MgRuAl (space group #38) by vdW-DF-cx => unit-cell volume 178.9 Å³, number of formula units Z 4
NaBiS2 (space group Fd-3m) by r2SCAN => unit-cell volume 1525 Å³, number of atoms in the cell 64
W5AlN6 (space group P3m1) by r2SCAN => unit-cell volume 137.9 Å³, number of atoms in the cell 12
ScNi2P (space group Pnma) by PBE => unit-cell volume (Z = 4) 212.0 Å³
ScAl2N3 (space group #38) by PBEsol => unit-cell volume 263.8 Å³, number of formula units Z 4, volume per atom 10.99 Å³
CoRuAgCu (space group #25) by PBEsol => unit-cell volume (4 atoms) 52.52 Å³
PtCoGe (space group #216) by PBEsol => unit-cell volume (12 atoms) 175.7 Å³, volume per atom 14.64 Å³
Sc2SbAsO8 (space group P-1) by vdW-DF3-opt2 => unit-cell volume (12 atoms) 136.5 Å³
MnNbAs2 (space group #164) by PET-OMat-S (machine-learned potential) => unit-cell volume 67.90 Å³, number of atoms in the cell 4
CoCu (space group P63/mmc) by PBEsol => unit-cell volume (Z = 2) 43.41 Å³
Ge7Sn (space group P3m1) by GFN1-xTB (tight binding) => unit-cell volume 201.7 Å³, number of formula units Z 1
CaAl2HfO6 (space group P4/mmm) by PBE => unit-cell volume 99.92 Å³, number of formula units Z 1, volume per atom 9.992 Å³